A (001)-oriented surface of BaSnS3 in Pnma (outermost layer a half-occupied layer of S, subsurface Sn, S, Ba, S, S, Ba, S, Sn and 2 S) was studied in r2SCAN+rVV10, where its surface energy per unit area equals 0.69 J m⁻².
Within r2SCAN meta-GGA, a (112)-oriented surface of Rh3Ge in I4/mcm is found to have a surface energy per unit area of 2.08 J m⁻².